DFT results

- monoclinic FeCo2Pd3 in Cm, monoclinic: SevenNet-0 (machine-learned potential) (remark: doubtful: it relaxed to a cell whose proportions differ from the given one's by over 8%) unit cell volume 165.3 Å³, number of atoms in the cell 12
- orthorhombic RuCo4Ni3 in Pmmm, orthorhombic: MACE-MPA-0 (machine-learned potential) cell volume 91.18 Å³, number of formula units Z 1
- monoclinic TlPaCl6 in C2/m, monoclinic: r2SCAN+rVV10 volume of the unit cell 483.4 Å³, number of formula units Z 2
- CaF2 in Fm-3m: vdW-DF conventional cell volume 174.2 Å³, number of atoms in the cell 12, volume per atom 14.52 Å³
- InGaAs2 in Cm: PBEsol unit cell volume 405.5 Å³, number of formula units Z 4
- MoVSe4 in P-6m2: rev-vdW-DF2 volume of the unit cell (Z = 1) 121.7 Å³
- rhombohedral Li2TaSbO6 in R-3, rhombohedral: PBE unit cell volume (hexagonal axes, Z = 3) 324.1 Å³, volume per atom 10.80 Å³
- scheelite-type YVO4 in I41/a, tetragonal: PBE unit cell volume (Z = 4) 290.1 Å³
- cubic VFe3 in Pm-3n, cubic: LAK (remark: doubtful) unit cell volume 106.1 Å³, number of formula units Z 2, volume per atom 13.26 Å³
- Ba2ZnIn in P4/mmm: PET-OMat-S (machine-learned potential) cell volume V 150.0 Å³, number of formula units Z 1
- orthorhombic HfGa in Pbcm, orthorhombic: r²SCAN volume of the unit cell 438.7 Å³, number of atoms in the cell 24, volume per atom 18.28 Å³
- cubic MgPbF6 in Fm-3m, cubic: mBEEF unit-cell volume (Z = 4) 525.6 Å³
- orthorhombic InCuHfSe3 in Cmcm, orthorhombic: optB88-vdW unit cell volume 565.7 Å³, number of atoms in the cell 24, volume per atom 23.57 Å³
- hexagonal Zr2S in P63/mmc, hexagonal: PBEsol unit cell volume (6 atoms) 118.4 Å³, volume per atom 19.74 Å³
- tetragonal Mo2Al3 in P4/m, tetragonal: PET-MAD-S 1.6 (machine-learned potential) unit-cell volume (10 atoms) 151.0 Å³
- tetragonal MgHfS3 in P4mm, tetragonal: PBEsol unit cell volume 123.6 Å³, number of atoms in the cell 5, volume per atom 24.72 Å³
- EuPbSiO4 in P212121: PBE+U volume of the unit cell 425.0 Å³, number of atoms in the cell 28
- rhombohedral Ca2Ir3In in R-3m, rhombohedral: r²SCAN volume of the unit cell (hexagonal axes) 345.1 Å³, number of atoms in the cell 18
- ScZn3 in Pnma: r²SCAN cell volume V (Z = 4) 259.2 Å³
- monoclinic Ba6Sn2OS in P21/c, monoclinic: r²SCAN unit cell volume 746.2 Å³, number of formula units Z 2
- Ti3Cu in Pm-3n: EAM (force field) volume of the conventional unit cell 131.7 Å³, number of atoms in the cell 8
- MoFeSi in Pnma: r²SCAN conventional cell volume 156.6 Å³, number of formula units Z 4, volume per atom 13.05 Å³
- Sr2BiFeSb2O12 in P312: r²SCAN volume of the conventional unit cell (18 atoms) 259.4 Å³
- trigonal InGa3Sb2As2 in P3m1, trigonal: PBEsol volume of the conventional unit cell (8 atoms) 216.3 Å³